Simulation summary

perovskite RbMnF3 (Pm-3m)
functional: r²SCAN+rVV10
volume: 14.9 Å³ per atom

tetragonal CaZnSi2N4 (I-4)
functional: PBEsol
volume: 11.2 Å³ per atom